At the r²SCAN level, Ga5Cu2Ti5 (C2/m) shows a 4p-projected electron count per Ga site in the occupied bands of 2.6 and a Ga 4p-band center vs. EF (occupied states) of -3.06 eV.

At the r2SCAN+rVV10 level, Cu5(NH3)4(CN)6 (P21/c) shows a 3d-projected electron count per Cu site in the occupied bands of 9.6, a Cu 3d-band center vs. VBM (occupied states) of -1.74 eV, a 2p-projected electron count per C site in the occupied bands of 2.6, a C 2p-band center vs. VBM (occupied states) of -4.36 eV, a 2p-projected electron count per N site in the occupied bands of 4.0 and a N 2p-band center vs. VBM (occupied states) of -5.68 eV.

According to r2SCAN+U, MoUBa2O6 (Fm-3m) has a 5p-projected electron count per Ba site in the occupied bands of 5.9, a Ba 5p-band center vs. VBM (occupied states) of -12.82 eV, a 6d-projected electron count per U site in the occupied bands of 1.7, a U 6d-band center vs. VBM (occupied states) of -4.62 eV, a 5f-projected electron count per U site in the occupied bands of 2.6 and a U 5f-band center vs. VBM (occupied states) of -2.27 eV.

At the r²SCAN level, GaInAg2Sc4 (R-3m) shows a 5p-projected electron count per In site in the occupied bands of 3.0, an In 5p-band center vs. EF (occupied states) of -2.26 eV, a 4s-projected electron count per Ga site in the occupied bands of 1.3, a Ga 4s-band center vs. EF (occupied states) of -6.52 eV, a 4p-projected electron count per Ga site in the occupied bands of 3.0 and a Ga 4p-band center vs. EF (occupied states) of -2.11 eV.